Simulation summary

At the r2SCAN level, Ge incorporated on the N sublattice (Ge_N) (4-fold site) in LaTaN2O in P2_1/m (site fraction 1/12) shows a M_tot per cell of 1 μ_B and a highest spin magnetic moment among all atomic sites of 0.293 μ_B.